With PET-OMAD-S+D3(BJ) (machine-learned potential), we obtain for rhombohedral BiI3 (space group R-3) a cell volume V (hexagonal axes, Z = 6) of 904.3 Å³ and a volume per atom of 37.68 Å³.

Calculations on HfTiW4 (space group F-43m) with r²SCAN yield a cell volume V of 423.1 Å³ and a number of formula units Z of 4.

With HSE06, we obtain for monoclinic silver antimony sulfide (space group C2/c) a cell volume V of 795.8 Å³ and a number of atoms in the cell of 32.

Calculations on zinc-blende cadmium telluride with r²SCAN yield a cell volume V of 282.7 Å³ and a number of formula units Z of 4.

Calculations on ScAlRh2 (space group Immm) with HSE06 yield a cell volume V of 117.5 Å³ and a number of atoms in the cell of 8.

Calculations on Zr2N2Se (space group P-3m1) with r²SCAN yield a cell volume V of 76.80 Å³ and a number of atoms in the cell of 5.

Calculations on CaGe (space group Cmcm) with PBE+D3(BJ) yield a cell volume V of 192.9 Å³, a number of formula units Z of 4 and a volume per atom of 24.12 Å³.

Calculations on Hf3Pt4Ge4 (space group Immm) with PBEsol yield a cell volume V (Z = 2) of 367.5 Å³.

With optB88-vdW, we obtain for HfMnB (space group P-62m) a cell volume V (9 atoms) of 111.1 Å³.

Calculations on FeNi8Ga3 (space group P4/mmm) with r²SCAN yield a cell volume V (12 atoms) of 134.9 Å³.

With PBEsol, we obtain for HfTiGe2 (space group R-3m) a cell volume V (hexagonal axes) of 216.8 Å³ and a number of formula units Z of 3.

With SevenNet-0 (machine-learned potential), we obtain for yttrium fluoroselenide (space group P63mc) a cell volume V of 129.4 Å³ and a number of formula units Z of 2.

With PET-OMAD-S (machine-learned potential), we obtain for hcp V (space group P63/mmc) a cell volume V (2 atoms) of 26.60 Å³.

Calculations on 1T-tantalum disulfide with rev-vdW-DF2 yield a cell volume V (3 atoms) of 57.26 Å³.

With r2SCAN+U, we obtain for Cr8Hf7ZrF48 (space group I4/mmm) a cell volume V of 2216 Å³ and a number of formula units Z of 2.

With r²SCAN, we obtain for B5NPAs3 (space group Imm2) a cell volume V (20 atoms) of 232.5 Å³ and a volume per atom of 11.63 Å³.

Calculations on BaAl4S7 (space group P63mc) with r²SCAN yield a cell volume V of 546.5 Å³, a number of formula units Z of 2 and a volume per atom of 22.77 Å³.

Calculations on FeMo4CoAl6 (space group Amm2) with HSE06 yield a cell volume V (Z = 2) of 341.7 Å³.

Calculations on thortveitite (Sc2Si2O7) (space group C2/m) with PW91 yield a cell volume V of 258.3 Å³ and a number of atoms in the cell of 22.

With PET-OMat-S (machine-learned potential), we obtain for In3AlSb4 (space group R3m) a cell volume V (hexagonal axes) of 1675 Å³, a number of formula units Z of 6 and a volume per atom of 34.90 Å³.

Calculations on Zr2CoPtCu2Sn2 (space group P-4m2) with r²SCAN yield a cell volume V of 132.0 Å³ and a number of atoms in the cell of 8.

Calculations on Ga5PAs2Sb2 (space group I-4m2) with PBEsol yield a cell volume V (20 atoms) of 487.8 Å³ and a volume per atom of 24.39 Å³.

Calculations on BiFeO (space group P2/c) with r2SCAN+rVV10 yield a cell volume V (12 atoms) of 220.7 Å³ and a volume per atom of 18.39 Å³.

With PBE, we obtain for Tb3Co11B4 (space group P6/mmm) a cell volume V of 213.8 Å³ and a number of formula units Z of 1.

Calculations on Mo6Al7 (space group R-3m) with SevenNet-0 (machine-learned potential) yield a cell volume V (hexagonal axes, 39 atoms) of 594.1 Å³.

Calculations on rock-salt AgCl (space group Fm-3m) with r²SCAN yield a cell volume V (Z = 4) of 170.6 Å³.

With PET-OMAD-S (machine-learned potential), we obtain for Pd5PtGe3 (space group Amm2) a cell volume V (Z = 2) of 267.1 Å³ and a volume per atom of 14.84 Å³.

Calculations on SrPdZn (space group P-6m2) with r²SCAN yield a cell volume V of 72.03 Å³ and a number of atoms in the cell of 3.

Calculations on TiPdGe2 (space group Pmn21) with PET-OMat-S (machine-learned potential) yield a cell volume V (8 atoms) of 131.2 Å³.

With SevenNet-l3i5+D3(BJ) (machine-learned potential), we obtain for SnTeS4 (space group P-1) a cell volume V of 564.3 Å³ and a number of atoms in the cell of 24.

With vdW-DF-cx, we obtain for Ni4Mg3In5 (space group P-43m) a cell volume V of 228.1 Å³ and a number of atoms in the cell of 12.

With HSEsol, we obtain for CsSmGeSe4 (space group P212121) a cell volume V (28 atoms) of 866.0 Å³.